Simulation summary

r²SCAN with HSE06 band edges predicts that Ti on Nb's site in Li3NbO4 in I-43m (remark: further charges may be stable) has a spectral width of the emission at room temperature (e⁻ capture, initial q = 0) of 0.68 eV.
r²SCAN with HSE06 band edges predicts that a vacant Ca site in double perovskite Ca<sub>2</sub>INaO<sub>6</sub> has a spectral width of the emission at room temperature (e⁻ capture, initial q = -1) of 0.78 eV.
r²SCAN with HSE06 band edges predicts that P incorporated on the Al sublattice in α-Al<sub>2</sub>O<sub>3</sub> in R-3c (remark: further charges may be stable) has an emission FWHM at room temperature for hole capture in charge state 0 of 0.90 eV.
r²SCAN with HSE06 band edges gives Cl on O's site in Y3BiO7 in P-1 (site 2i at 0.07 0.65 0.62) (remark: further charges may be stable) an emission FWHM at room temperature for hole capture in charge state -1 of 0.51 eV.
r²SCAN with HSE06 band edges gives Ti on Zn's site in ilmenite-type ZnTiO3 in R-3 (remark: further charges may be stable) an emission FWHM at room temperature for hole capture in charge state +1 of 0.54 eV.
hybrid DFT (HSE06) predicts that the Cr interstitial in α-GaN (remark: further charges may be stable) has a spectral width of the emission at room temperature (e⁻ capture, initial q = +3) of 0.58 eV.
r²SCAN+rVV10 with HSE06 band edges gives N on Te's site in ZnIn2TeSe3 in P1 (remark: further charges may be stable) a spectral width of the emission at room temperature (e⁻ capture, initial q = 0) of 0.33 eV.
r²SCAN with HSE06 band edges predicts that N incorporated on the O sublattice in AgAsO<sub>6</sub>Te in P-31c has an emission FWHM at room temperature for hole capture in charge state -1 of 0.32 eV.
r²SCAN with HSE06 band edges gives a vacant Li site in Li<sub>8</sub>N<sub>2</sub>Te in I4<sub>1</sub>md (Wyck. 16c, x/a = 0.19, y/b = 0.25, z/c = 0.55) (remark: further charges may be stable) a spectral width of the emission at room temperature (e⁻ capture, initial q = 0) of 0.44 eV.
r²SCAN with HSE06 band edges predicts that a vacant O site in Ca<sub>9</sub>CdO<sub>10</sub> in C2/m (on the 8j site with fractional coordinates 0.25, 0.1, 0.25) (remark: further charges may be stable) has a spectral width of the emission at room temperature (e⁻ capture, initial q = +2) of 0.53 eV.
r²SCAN+rVV10 with HSE06 band edges predicts that the H interstitial in GaK<sub>6</sub>Na<sub>3</sub>Sb<sub>4</sub> in P6<sub>3</sub>/mmc has a spectral width of the emission at room temperature (e⁻ capture, initial q = 0) of 0.29 eV.
DD-RSH-CAM gives Nb incorporated on the Ti sublattice in macedonite (O<sub>3</sub>PbTi) (remark: further charges may be stable) an emission FWHM at room temperature for hole capture in charge state 0 of 0.68 eV.